Simulation summary

With a dielectric-dependent hybrid + SOC, we obtain for the NaTaO3/Ba0.5Pb0.5TiO3 heterojunction on NaTaO3(001) a hole barrier from the first layer into the second of -1.463 eV, a calculated first layer's gap of 4.481 eV and a calculated second layer's gap of 2.417 eV.
Calculations on the In0.4375Al0.5Ga0.0625As/GaAs0.625Sb0.375 heterojunction on GaAs(110) with HSE06 + SOC yield a hole barrier from the first layer into the second of -0.596 eV, a calculated first layer's gap of 1.354 eV and a calculated second layer's gap of 0.846 eV.
Calculations on the β-Al0.5In0.5GaO3/β-Al0.75Ga1.25O3 heterojunction on β-Ga2O3(001) with a dielectric-dependent hybrid + SOC (remark: this method failed a lab check: barrier for holes) yield a hole barrier from the first layer into the second of 0.238 eV.
Calculations on the In0.125Ga0.875N/Al0.4375Ga0.5625N heterojunction on GaN(10−10) with HSE06 + SOC (remark: this method failed a lab check: barrier for holes) yield a hole barrier from the first layer into the second of 0.415 eV.